Simulation summary

PdCo$_{2}$Sn$_{4}$ [C2/m], +0.8% biaxial strain in the (100) plane
functional: MACE-MPA-0 (machine-learned potential)
V/N: 19.1 A^3/atom

a-SiN:H (44 at.% Si, 21 at.% N and 35 at.% H, 2.354 g/cc)
functional: r2SCAN meta-GGA
remark: a learned potential made the glass
static relative permittivity ε$_{r}$: 10.212

NaFe(SeO$_{3}$)$_{2}$ [Pnma]
functional: r2SCAN+U
largest sphere-integrated spin magnetic moment: 4.00 μB
average spin splitting in the highest 1 eV of occupied states: 0.013 eV
average spin splitting within 1 eV above the conduction band minimum: 0.00 eV
total energy of the lowest non-AM ordering minus that of the lowest AM ordering: 0.5 meV per magnetic atom

C$_{12}$H$_{15}$BN$_{2}$ [P2$_{1}$/m]
functional: r2SCAN meta-GGA
non-SOC r2SCAN band gap: 3.19 eV

CoPdSb [P4/nmm]
functional: r2SCAN meta-GGA
ρλ along the worst axis: 39.3 ×10⁻¹⁶ Ω m²

P21/c LaVO4(001) on Ibam Ba2ZnAs2(110)
functional: r2SCAN+rVV10 with HSE06 band edges
E$_{v}$(LaVO$_{4}$) - E$_{v}$(Ba$_{2}$ZnAs$_{2}$): -4.51 eV
E$_{c}$(LaVO$_{4}$) - E$_{c}$(Ba$_{2}$ZnAs$_{2}$): -0.51 eV

Sr2BiH [P4/nmm]
functional: r2SCAN+rVV10
mean Sr Bader volume: 20.9 Å³
mean Bi Bader volume: 57.8 Å³
mean H Bader volume: 11.5 Å³

Sr2GeO4 [Pna21], interstitial Sr, in the growth that favours it most
functional: r2SCAN with HSE06 band edges
remark: further charges may be stable
formation energy with the Fermi level at midgap: 2.16 eV

BaPt$_{2}$Si$_{2}$ [Fddd]
functional: r2SCAN meta-GGA
shortest Pt–Si bond length: 2.34 Å
shortest Ba–Si bond length: 3.39 Å

MnCoTiSi$_{2}$ [I$\bar{4}$m2]
functional: DFT-LDA
DOS within ~0.2 eV of E$_{F}$: 1.031 states/eV per atom
spin polarization near the Fermi level: -46.46 %
shear modulus (VRH average): 62.74 GPa
Hill-averaged Young's modulus: 170.0 GPa
second-order elastic constant C$_{11}$: 246.1 GPa
second-order elastic constant C$_{12}$: 161.3 GPa

w-AlN
functional: r2SCAN+rVV10
density: 3.29 g/cm³
signed distance to the hull of all other phases (positive above): -1665 meV/atom
E$_{coh}$: 5.96 eV atom⁻¹
lab value: density 3.26 g/cm³ (hexagonal, theoretical), cohesive energy 5.76 eV per atom (heats of formation)

Na$_{2}$SnTeO$_{6}$ [R3]
functional: DFT (PBEsol)
wavenumber of the lowest-lying optical phonon at the Brillouin zone centre (negative if imaginary): 138.2 cm-1
average electronic part of the relative permittivity: 3.349
isotropically averaged refractive index n(λ → ∞): 1.830
birefringence n$_{∥}$ − n$_{⊥}$ relative to the optic axis: -0.228

Pt8Zn2Ge [C2/m]
functional: r2SCAN meta-GGA
optical reflectivity R at 450 nm: 57 %
optical reflectivity R at 550 nm: 60 %
optical reflectivity R at 633 nm: 62 %
optical reflectivity R at 650 nm: 63 %

BaPr2PdO5 [P4/mbm]
functional: r2SCAN meta-GGA
Fröhlich polaron constant α of conduction electrons: 5.04
e⁻ polaron binding energy: 252 meV
mean longitudinal optical phonon energy: 46 meV

CoPt3 [Pmm2]
functional: r2SCAN meta-GGA
imaginary part of the dielectric constant due to interband transitions at 3 eV: 14
imaginary part of the dielectric constant due to interband transitions at 5 eV: 6.1

K$_{3}$ErSi$_{3}$O$_{8}$(OH)$_{2}$ [Pnma], O vacancy, site 8d at 0.13 0.02 0.91
functional: HSE06 hybrid DFT
remark: further charges may be stable; 4f levels left out
E(+2/0) - E$_{VBM}$: 3.07 eV
E$_{CBM}$ - E(+2/0): 3.47 eV

BaSrZrTiO$_{6}$ [F$\bar{4}$3m], +4.5% uniaxial strain along [001]
functional: rev-vdW-DF2
remark: doubtful
hole effective mass (harmonic mean over directions): 1.248 m₀

WOI$_{3}$ [P4$_{2}$/mnm]
functional: HSE06 hybrid DFT
max. abs. magnetic moment per W atom (within atomic spheres): 0.40 μB

Sr4In3Ga [Pmm2]
functional: r2SCAN meta-GGA
V/N: 34.3 A^3/atom

MoRhP [P$\bar{6}$2m]
functional: r2SCAN meta-GGA
mean Bader charge on molybdenum atoms: 0.88 e
mean Bader charge on rhodium atoms: -0.39 e
mean Bader charge on phosphorus atoms: -0.49 e

Mn$_{2}$Sb$_{3}$O$_{5}$I$_{3}$ [P$\bar{1}$]
functional: r2SCAN+U+rVV10
elastic constant C$_{11}$: 70.3 GPa
elastic constant C$_{12}$: 7.6 GPa
elastic constant C$_{13}$: 13.7 GPa
elastic constant C$_{22}$: 27.9 GPa
elastic constant C$_{23}$: 12.2 GPa
elastic constant C$_{33}$: 43.5 GPa

Sb$_{2}$O$_{5}$ [Cmmm]
functional: r2SCAN meta-GGA
remark: has imaginary modes; without LO-TO splitting
maximum zone-center phonon frequency (no LO-TO splitting): 913 cm-1

YSbTe [Pnma]
functional: r2SCAN+rVV10
E$_{coh}$: 4.49 eV atom⁻¹
density: 6.66 g/cm³
spin-orbit-corrected formation energy per atom: -1.272 eV atom⁻¹

Zn$_{0.5625}$Cd$_{0.4375}$Te/Zn$_{0.4375}$Cd$_{0.5625}$Se$_{0.1875}$Te$_{0.8125}$ heterojunction on a (001) Zn$_{0.5625}$Cd$_{0.4375}$Te substrate
functional: HSE06+SOC
E$_{c}$(Zn$_{0.4375}$Cd$_{0.5625}$Se$_{0.1875}$Te$_{0.8125}$) - E$_{c}$(Zn$_{0.5625}$Cd$_{0.4375}$Te): -0.301 eV
E$_{v}$(Zn$_{0.5625}$Cd$_{0.4375}$Te) - E$_{v}$(Zn$_{0.4375}$Cd$_{0.5625}$Se$_{0.1875}$Te$_{0.8125}$): 0.098 eV
calculated band gap E$_{g}$ of Zn$_{0.5625}$Cd$_{0.4375}$Te: 1.588 eV
calculated band gap E$_{g}$ of Zn$_{0.4375}$Cd$_{0.5625}$Se$_{0.1875}$Te$_{0.8125}$: 1.385 eV